LDA against the same mixture relaxed again run on Pd5Ga3 [Pbam], compare: mixture finished: LDA decomposition energy (compound minus competing-phase mixture) = 10 meV per atom